compound & symmetry & theory & remark & result \\
\hline
silver & - & DFT-LDA & - & conventional cell volume (4 atoms) 64.14 Å³ \\
AcCuSe₂ & P2₁/c & r2SCAN meta-GGA & - & cell volume (Z = 4) 421.4 Å³ \\
potassium tetrachlorogallate & Pnma & r2SCAN+rVV10 & - & unit cell volume 678.5 Å³; number of formula units Z 4; volume per atom 28.27 Å³ \\
ScGaN₂ & P-4m2 & PET-OMat-S (machine-learned potential) & - & unit cell volume 52.92 Å³; number of formula units Z 1 \\
SbAlB₂P₄ & P3m1 & PET-MAD-S 1.6 (machine-learned potential) & - & conventional cell volume 139.3 Å³; number of formula units Z 1 \\
bixbyite alumina & Ia-3 & DFT (PBE) & - & volume of the conventional unit cell 723.5 Å³; number of atoms in the cell 80; volume per atom 9.044 Å³ \\
GaAlAsSb & P3m1 & PBE+D3(BJ) & - & conventional cell volume 102.7 Å³; number of atoms in the cell 4 \\
Zr₂TaIr₃ & Immm & r2SCAN meta-GGA & - & conventional cell volume (12 atoms) 214.2 Å³ \\
ordered Cs₀.₅Rb₁.₅S & P-4m2 & HSE06 hybrid DFT & - & volume of the unit cell (6 atoms) 245.3 Å³ \\
CrGeO3 & R-3 & DFT (PBEsol) & doubtful: it relaxed to a cell whose proportions differ from the given one's by over 8% & unit-cell volume (hexagonal axes) 378.5 Å³; number of formula units Z 6 \\
L10 PdHg & - & DFT (PBE) & - & unit cell volume (2 atoms) 36.17 Å³; volume per atom 18.09 Å³ \\
nickel oxide & R-3m & PET-OMat-S (machine-learned potential) & - & volume of the conventional unit cell (hexagonal axes, 6 atoms) 56.59 Å³; volume per atom 9.431 Å³ \\
Li₉Sn₄ & P6₃/mmc & PET-MAD-S 1.6 (machine-learned potential) & - & unit-cell volume 492.0 Å³; number of formula units Z 2; volume per atom 18.92 Å³ \\
CoAuTl₂Al₂ & R-3m & r2SCAN meta-GGA & - & volume of the unit cell (hexagonal axes) 377.5 Å³; number of formula units Z 3 \\
tetragonal diiron boride & I4/mcm & MACE-MPA-0 (machine-learned potential) & - & cell volume V 108.3 Å³; number of atoms in the cell 12 \\
MnOF & Pnma & rev-vdW-DF2 & - & cell volume 136.3 Å³; number of atoms in the cell 12 \\